Simulation summary

[r2SCAN+rVV10] Sn₃NbTe₅ (P3): cell volume = 1137 Å³, number of atoms in the cell = 36
[r2SCANh] Mg6HfV2O10 (P21/m): cell volume = 383.0 Å³, number of atoms in the cell = 38